Calculations on the Ba-In-Sn-Bi compound Ba₃In₂SnBi₆ (space group #164) with r2SCAN+rVV10 yield a field gradient Vzz (In) of -5.87 ×10²¹ V/m², a field gradient's asymmetry (In) of 0.00, a quadrupole coupling size (In) of 110 MHz, a highest NQR line (In) of 18.3 MHz, a field gradient Vzz (Sn) of -5.36 ×10²¹ V/m² and a field gradient's asymmetry (Sn) of 0.00. Calculations on magnesium manganese chromium selenide (MgMnCr₂Se₆) (space group #146) with r2SCAN yield a field gradient Vzz (Mg) of 0.28 ×10²¹ V/m², a field gradient's asymmetry (Mg) of 0.00, a quadrupole coupling size (Mg) of 1.37 MHz, a highest NQR line (Mg) of 0.411 MHz and a field gradient Vzz (Mn) of -0.03 ×10²¹ V/m². Calculations on barium platinum boride (BaPt₄B₄) (space group #87) with r2SCAN yield a field gradient Vzz (Ba) of 14.0 ×10²¹ V/m², a field gradient's asymmetry (Ba) of 0.00, a quadrupole coupling size (Ba) of 80.0 MHz, a highest NQR line (Ba) of 40.0 MHz and a field gradient's asymmetry (B) of 0.98. Calculations on the Cr-Ru compound Cr₄Ru (space group #87) with r2SCAN yield a field gradient Vzz (Cr) of -0.74 ×10²¹ V/m², a field gradient's asymmetry (Cr) of 0.85, a quadrupole coupling size (Cr) of 2.67 MHz, a highest NQR line (Cr) of 1.49 MHz, a field gradient Vzz (Ru) of 4.04 ×10²¹ V/m² and a field gradient's asymmetry (Ru) of 0.00. Calculations on the Hf-Ru-Rh compound Hf₄Ru₃Rh (space group #47) with r2SCAN yield a field gradient Vzz (Rh) of 0.98 ×10²¹ V/m² and a field gradient's asymmetry (Rh) of 0.56. Calculations on BaIr (space group P63/mmc) with r2SCAN yield a field gradient Vzz (Ba) of 10.0 ×10²¹ V/m², a field gradient's asymmetry (Ba) of 0.00, a quadrupole coupling size (Ba) of 57.3 MHz and a highest NQR line (Ba) of 28.6 MHz. With r2SCAN, we obtain for Sc₄InGeN₂ (space group #187) a field gradient Vzz (In) of -28.3 ×10²¹ V/m², a field gradient's asymmetry (In) of 0.00, a quadrupole coupling size (In) of 529 MHz, a highest NQR line (In) of 88.1 MHz, a field gradient Vzz (Ge) of -23.8 ×10²¹ V/m² and a field gradient's asymmetry (Ge) of 0.00. With r2SCAN+rVV10, we obtain for RhSnS4 (space group C2/m) a field gradient Vzz (Rh) of -5.38 ×10²¹ V/m², a field gradient's asymmetry (Rh) of 0.02, a field gradient Vzz (Sn) of -5.84 ×10²¹ V/m² and a field gradient's asymmetry (Sn) of 0.94. Calculations on yttrium zinc selenide (Y₂ZnSe) (space group #63) with r2SCAN yield a field gradient Vzz (Zn) of -3.56 ×10²¹ V/m², a field gradient's asymmetry (Zn) of 0.60, a quadrupole coupling size (Zn) of 10.5 MHz, a highest NQR line (Zn) of 2.97 MHz, a field gradient Vzz (Se) of -3.44 ×10²¹ V/m² and a field gradient's asymmetry (Se) of 0.49. With r2SCAN, we obtain for Ag8Ga2Al3 (space group C2/m) a field gradient Vzz (Ga) of -3.28 ×10²¹ V/m², a field gradient's asymmetry (Ga) of 0.15, a quadrupole coupling size (Ga) of 13.5 MHz and a highest NQR line (Ga) of 6.80 MHz. With r2SCAN, we obtain for molybdenum manganese silicide (Mo₂Mn₃Si) (space group #166) a field gradient Vzz (Mo) of -3.38 ×10²¹ V/m², a field gradient's asymmetry (Mo) of 0.43, a quadrupole coupling size (Mo) of 1.80 MHz, a highest NQR line (Mo) of 0.522 MHz, a field gradient Vzz (Mn) of -2.60 ×10²¹ V/m² and a field gradient's asymmetry (Mn) of 0.77. Calculations on the Zr-Ta-Ru compound ZrTa₃Ru₄ (space group #47) with r2SCAN yield a field gradient Vzz (Zr) of -3.55 ×10²¹ V/m², a field gradient's asymmetry (Zr) of 0.79, a quadrupole coupling size (Zr) of 15.1 MHz and a highest NQR line (Zr) of 4.14 MHz. Calculations on C₆H₆BrFeNO₃S₂ (space group #14) with r2SCAN+rVV10 yield a field gradient Vzz (Br) of 39.7 ×10²¹ V/m², a field gradient's asymmetry (Br) of 0.03, a quadrupole coupling size (Br) of 296 MHz and a highest NQR line (Br) of 148 MHz. With r2SCAN+rVV10, we obtain for C₁₀H₈Cl₄N₂Zn (space group #2) a field gradient Vzz (Zn) of -2.17 ×10²¹ V/m², a field gradient's asymmetry (Zn) of 0.73, a quadrupole coupling size (Zn) of 6.39 MHz and a highest NQR line (Zn) of 1.77 MHz. With r2SCAN, we obtain for TcO2F (space group Imma) a field gradient Vzz (Tc) of -13.6 ×10²¹ V/m², a field gradient's asymmetry (Tc) of 0.11, a quadrupole coupling size (Tc) of 42.6 MHz, a highest NQR line (Tc) of 7.08 MHz, a field gradient Vzz (F) of 15.6 ×10²¹ V/m² and a field gradient's asymmetry (F) of 0.06. Calculations on Rb2Li2SiO4 (space group P-1) with r2SCAN yield a field gradient Vzz (Si) of -1.91 ×10²¹ V/m² and a field gradient's asymmetry (Si) of 0.83. With r2SCAN, we obtain for tantalum niobium silicide (TaNbSi) (space group #69) a field gradient Vzz (Ta) of 8.30 ×10²¹ V/m², a field gradient's asymmetry (Ta) of 0.37, a quadrupole coupling size (Ta) of 637 MHz, a highest NQR line (Ta) of 134 MHz, a field gradient Vzz (Nb) of 3.20 ×10²¹ V/m² and a field gradient's asymmetry (Nb) of 0.46. Calculations on the La-Mg-Ni compound La₄MgNi (space group #216) with r2SCAN yield a field gradient Vzz (Mg) of 0.15 ×10²¹ V/m², a field gradient's asymmetry (Mg) of 0.00, a quadrupole coupling size (Mg) of 0.740 MHz, a highest NQR line (Mg) of 0.222 MHz, a field gradient Vzz (Ni) of 6.91 ×10²¹ V/m² and a field gradient's asymmetry (Ni) of 0.00. With r2SCAN, we obtain for the Sc-V-Au compound ScVAu₄ (space group #123) a field gradient Vzz (Sc) of -0.18 ×10²¹ V/m², a field gradient's asymmetry (Sc) of 0.51, a quadrupole coupling size (Sc) of 0.960 MHz, a highest NQR line (Sc) of 0.200 MHz and a field gradient Vzz (V) of 1.23 ×10²¹ V/m². Calculations on Zr4In2N (space group I41/amd) with r2SCAN yield a field gradient Vzz (In) of 7.25 ×10²¹ V/m², a field gradient's asymmetry (In) of 0.93, a quadrupole coupling size (In) of 135 MHz, a highest NQR line (In) of 20.9 MHz, a field gradient Vzz (N) of 2.46 ×10²¹ V/m² and a field gradient's asymmetry (N) of 0.00. With r2SCAN+rVV10, we obtain for the Ba-Sn-Bi compound Ba₂Sn₂Bi (space group #65) a field gradient Vzz (Ba) of 7.08 ×10²¹ V/m², a field gradient's asymmetry (Ba) of 0.61, a quadrupole coupling size (Ba) of 40.4 MHz, a highest NQR line (Ba) of 21.4 MHz, a field gradient Vzz (Sn) of -15.1 ×10²¹ V/m² and a field gradient's asymmetry (Sn) of 0.04. Calculations on rubidium iron telluride (RbFeTe₂) (space group #15) with r2SCAN+rVV10 yield a field gradient Vzz (Te) of -15.6 ×10²¹ V/m² and a field gradient's asymmetry (Te) of 0.54. Calculations on ScAu6Zn5 (space group Cmmm) with r2SCAN yield a field gradient Vzz (Sc) of -0.57 ×10²¹ V/m², a field gradient's asymmetry (Sc) of 0.33, a quadrupole coupling size (Sc) of 3.05 MHz and a highest NQR line (Sc) of 0.646 MHz. Calculations on FeCo2 (space group P4/mmm) with r2SCAN yield a field gradient Vzz (Fe) of 0.35 ×10²¹ V/m² and a field gradient's asymmetry (Fe) of 0.00.